Compound & Space group & Method & Remark & Result \\
\hline
TlCdVO$_{4}$ & Cmcm, orthorhombic & PBE+U & - & unit-cell volume 449.1 Å³; number of atoms in the cell 28 \\
YSc$_{4}$GaN$_{6}$ & P3m1, trigonal & TPSSh & - & unit-cell volume (12 atoms) 139.3 Å³ \\
K$_{2}$CaZrSe$_{4}$ & P2/m, monoclinic & optPBE-vdW & - & unit-cell volume (Z = 1) 227.8 Å³ \\
AuGaTe2 & I-42d & r²SCAN0 & - & unit-cell volume 470.8 Å³; number of formula units Z 4 \\
YSeF & P6$_{3}$/mmc, hexagonal & PET-MAD-S 1.6 (machine-learned potential) & - & unit-cell volume 110.4 Å³; number of formula units Z 2; volume per atom 18.40 Å³ \\
ScPt$_{2}$B & P6$_{2}$22, hexagonal & r²SCAN & - & unit-cell volume (12 atoms) 180.7 Å³ \\
Sr$_{2}$CdBi$_{2}$ & Cmc2$_{1}$, orthorhombic & SevenNet-l3i5+D3(BJ) (machine-learned potential) & doubtful: it relaxed to a cell whose proportions differ from the given one's by over 8% & unit-cell volume 669.4 Å³; number of formula units Z 4 \\
Hg$_{5}$SeTe$_{4}$ & I$\bar{4}$m2, tetragonal & Stillinger-Weber (force field) & - & unit-cell volume 650.8 Å³; number of formula units Z 2 \\